First-principles data

Compound  Space group  Case  Method  Remark  Result
CuAg14Zn  Amm2, No. 38  -  r2SCAN  -  Cu 3d PDOS at E_F (states/eV/Cu atom) 0.092; Ag 4d PDOS at E_F (states/eV/Ag atom) 0.042; Zn 3d PDOS at E_F (states/eV/Zn atom) 0.005
Fd-3m Ca2Ta2O7(100)/I4/mmm Ca4P2O(001) stack  -  -  r2SCAN+rVV10  -  separation work 1.54 J/m2; closest atomic contact across the interface 2.21 Å; dipole-induced potential shift at the interface 0.42 eV
Ba2PdIn  R3m, No. 160  -  r2SCAN+rVV10  -  convex hull distance ΔE_hull 78 meV per atom; cohesion energy 3.39 eV/atom; density 5.07 g cm⁻³
BaYCoMnO5  Cm, No. 8  -  r2SCAN+U  -  cobalt site moment -2.33 Bohr magnetons; manganese site moment 3.52 Bohr magnetons
niobium  Fddd, No. 70  biaxial ε_∥ = +0.75%, (010) plane  HSE06  -  electronic DOS in a window of about ±0.2 eV centered on the Fermi energy 0.902 states/eV per atom; average Fermi velocity 6.361 10⁵ m/s; energy difference ΔE with respect to the unstrained lattice 1.669 meV per atom; mean biaxial stress (tension positive) 1.780 GPa
rubidium hydroxide  Cmc21, No. 36  -  r2SCAN  -  P_s 13.7 μC cm⁻²; upper limit of the energy barrier to polarisation reversal 18.0 meV per atom; potential-well depth of the polar phase (upper limit) 18.0 meV per atom; upper limit of the intrinsic coercive field 23.4 MV/cm; total-energy difference E(nonpolar reference) − E(polar) 18.0 meV per atom
MgZnS2  I-42d, No. 122  neutral Zn monovacancy (V_Zn), relative to the pure elements, supercell of 32 atoms  r2SCAN  -  formation energy 5.0 eV
Mg2BeHgZn2TeS5  P1, No. 1  -  r2SCAN  -  density 4.271 g cm⁻³; mean distance to the closest neighbouring atom 2.322 Å; a-axis lattice constant 5.638 Å; lattice parameter b 5.639 Å; unit-cell parameter c 8.713 Å; mean Te–neighbor distance (4 nearest neighbors) 2.584 Å
In2Al5As5Sb2  R3m  -  r2SCAN  -  E_f -0.4 eV/atom
P42/mnm MgF2(100)/Fm-3m KCl(100) heterostructure, lattice match 2  -  -  r2SCAN+rVV10 with HSE06 band edges  -  valence band step from KCl to MgF2 -3.33 eV; conduction band step from KCl to MgF2 -0.295 eV
BaSr4InAl5  P-6m2  -  r2SCAN  -  Ba 5d PDOS at E_F (states/eV/Ba atom) 0.71; Sr 4d PDOS at E_F (states/eV/Sr atom) 0.46; In 5s PDOS at E_F (states/eV/In atom) 0.009; In 5p PDOS at E_F (states/eV/In atom) 1.50; Al 3p PDOS at E_F (states/eV/Al atom) 0.38
Zr4IrAl  I422, No. 97  -  r2SCAN  metallic, and in good metals electrons carry most of the heat  ratio of bulk modulus to shear modulus 3.60; speed of sound (longitudinal) 4.69 km s⁻¹; transverse wave speed c_T 2.11 km s⁻¹; v_m 2.38 km s⁻¹; Debye temperature θ_D 260 K; theoretical minimum κ_L 0.67 W/(m K)
MnFe14Ga  Cmmm  -  r2SCAN  -  volume 12 Å^3/atom
CaBi3O4Br3  I4mm  -  r2SCAN+rVV10  -  energy separation ΔE to the next valence band 0.25 eV
La2Ir2Cu  Immm  (100) surface, 6.4 Å film  HSE06  -  computed electronic band gap 0.0 eV
MgZnO2  Pmn21, No. 31  -  r2SCAN  -  volume 12 Å^3/atom